Calculated properties

Crystal	Space group	Theory	Result
cubic Ca₃Al₂Si₃O₁₂	No. 230	r2SCANh	cell volume 1651 Å³; number of atoms in the cell 160
In8As7Sb	P-4m2	GFN1-xTB (tight binding)	unit cell volume 462.3 Å³; number of atoms in the cell 16; volume per atom 28.89 Å³
orthorhombic Ca₂GeO₄ (dicalcium germanate)	No. 55	MACE-MPA-0 (machine-learned potential)	volume of the unit cell 171.8 Å³; number of formula units Z 2
monoclinic YScPt₂Ag₂	No. 6	PET-MAD-S 1.6 (machine-learned potential)	volume of the unit cell 115.0 Å³; number of atoms in the cell 6
orthorhombic Sc₅Ge₄	No. 62	r2SCAN	conventional cell volume (36 atoms) 712.8 Å³
monoclinic La₂GeBr₂	No. 12	MACE-MPA-0+D3(BJ) (machine-learned potential)	cell volume V 340.2 Å³; number of atoms in the cell 10; volume per atom 34.02 Å³
monoclinic CoAl₂	No. 12	r2SCAN	volume of the conventional unit cell 157.9 Å³; number of atoms in the cell 12
tetragonal Sr₂OTe	No. 129	r2SCAN	unit-cell volume (8 atoms) 250.0 Å³
TlSe-type InGaSe₂	-	LDA	cell volume V 381.1 Å³; number of formula units Z 4
rhombohedral Zn₃In₂O₆	No. 160	PET-OMat-S (machine-learned potential)	cell volume (hexagonal axes, 33 atoms) 438.8 Å³; volume per atom 13.30 Å³
monoclinic PdPtGe	No. 6	PBE	volume of the unit cell (9 atoms) 140.4 Å³
Ti4AlSb	C2/m	PBEsol	unit-cell volume (12 atoms) 202.9 Å³
trigonal CaMg₅Bi₄	No. 164	PET-MAD-S 1.6 (machine-learned potential)	conventional cell volume 291.6 Å³; number of formula units Z 1
Li4GeCO6	C2	r2SCAN+rVV10	volume of the conventional unit cell 230.3 Å³; number of formula units Z 2
rhombohedral LiBiO₃ (lithium bismuthate)	No. 148	r2SCAN	conventional cell volume (hexagonal axes, Z = 6) 373.0 Å³
trigonal YAgSe₂	No. 156	r2SCAN	volume of the unit cell 105.5 Å³; number of atoms in the cell 4
B2 NiTi	Pm-3m	HSE06	unit-cell volume (Z = 1) 26.61 Å³; volume per atom 13.31 Å³
cubic K₂TiNbO₆	No. 225	PET-OMAD-S (machine-learned potential)	unit-cell volume 493.3 Å³; number of atoms in the cell 40
Sc4Ga3AlN8	P3m1	PBEsol	volume of the unit cell 202.3 Å³; number of formula units Z 1; volume per atom 12.65 Å³
Hf2Pt2GaSb	I-42d	revPBE0	unit cell volume (Z = 4) 493.5 Å³; volume per atom 20.56 Å³
hexagonal HfRhSi	No. 189	r2SCAN	unit cell volume (Z = 3) 141.4 Å³
hexagonal Cs₂Se (dicesium selenide)	No. 194	PBE	volume of the unit cell (6 atoms) 261.2 Å³
monoclinic Li₂FeVO₄	No. 6	r2SCAN	volume of the unit cell 87.36 Å³; number of atoms in the cell 8
hexagonal LaAu₅	No. 191	r2SCAN	cell volume (6 atoms) 126.6 Å³; volume per atom 21.09 Å³